First-principles data

HSE06 gives a (100)-oriented wurtz-stannite AgCd2GaSe4 surface (outermost layer Se, subsurface 2 Cd, from the bulk band edges) a surface ionization energy of 6.15 eV.
r²SCAN predicts that LaIrAs2 in R-3m has a quadrupole coupling size (As) of 14.1 MHz and a highest NQR line (As) of 7.03 MHz.
r²SCAN predicts that Y2CoGa2 in C2/m has an elastic constant (C46) of 4.1 GPa.
r²SCAN predicts that Li2MoO4 in R-3 has a field gradient Vzz (Mo) of 2.77 ×10²¹ V/m², a field gradient's asymmetry (Mo) of 0.70, a quadrupole coupling size (Mo) of 1.47 MHz and a highest NQR line (Mo) of 0.409 MHz.
HSE06 gives a neutral Ti-on-Al antisite in Ti2Al in P-62m (36-atom cell, Al-rich) (remark: doubtful: it includes the strain energy of another functional's geometry) a formation energy of 1.01 eV.
GGA-PBEsol gives CsKSeS in P3m1 a mean electron effective mass of 0.41 electron masses.
r²SCAN gives ErZnSn2 in P4/nmm a bulk modulus of 69 GPa.
r²SCAN predicts that Sc6InGa2S3 in C2/m has a volume of 19.8 Å³ per atom.
r²SCAN gives YTi3 in P63/mmc a plasma frequency of 2.16 eV, a rms Fermi velocity of 2.01 ×10⁵ m/s, a resistivity times mean free path of 23.1 ×10⁻¹⁶ Ω m², a lowest plasma frequency of 1.96 eV, a highest plasma frequency of 2.25 eV and a resistivity times mean free path along best axis of 21.9 ×10⁻¹⁶ Ω m².
r²SCAN gives HgBeSe2 in Pna21 a formation energy of -0.57 eV per atom.
r2SCAN+rVV10 predicts that the tetragonal Ti5Se4(100)/C15 HfMo2(111) interface has a work of separation of 2.35 J/m², a shortest distance across of 2.46 Å and a contact potential of -0.17 eV.
HSE06 + spin-orbit coupling gives CaZnAsF in P4/nmm a undoped carriers of each sign (900 K) of 9.5e+14 per cm³.
r2SCAN+U gives Cu2CoF6 in C2/m a distance to the next valence band of its spin of 0.00 eV.
r2SCAN+D3(BJ) predicts that gamma-InSe in R3m (-1.5% uniaxial strain along [1-100]) has a mean transverse strain of 0.422 %.
GGA-PBEsol predicts that Ti2ReBe in Pmma has a density of 8.74 g/cm³, an energy above competing phases of 31 meV/atom and a states at Fermi level of 0.74 per eV per atom.
r2SCAN + spin-orbit coupling gives CsMo3S3 in P63/m (remark: The undoped crystal's own electrons and holes change the coefficient by 10 μV/K or more up to 10²⁰ per cm³ at 300 K, up to 10²⁰ at 600 K and up to 10²⁰ at 900 K, and the second set's often at heavier doping and lower temperature too. Those values, of which some even have their sign reversed, hang on the gap, and on giving electrons and holes the same relaxation time. r2SCAN usually makes a gap too narrow. HSE06 gives these bands a gap of 0.02 eV) a undoped carriers of each sign (300 K) of 3.7e+19 per cm³, a undoped carriers of each sign (600 K) of 5.8e+19 per cm³ and a undoped carriers of each sign (900 K) of 8.3e+19 per cm³.